DFT-r2SCAN predicts that Ba2InSbO6 [Fm-3m] has a cell volume of 570.0 Å³ and a number of formula units Z of 4.
DFT-r2SCAN gives intermetallic SrCu₄Zn₂ [P2₁/c] a cell volume (28 atoms) of 441.0 Å³ and a volume per atom of 15.75 Å³.
r2SCAN+U predicts that nickel platinum oxide (NiPt₂O₆) [P3̄1m] has a cell volume of 96.21 Å³, a number of formula units Z of 1 and a volume per atom of 10.69 Å³.
DFT-r2SCAN predicts that Mn2AlC [P63/mmc] has a cell volume of 90.32 Å³ and a number of atoms in the cell of 8.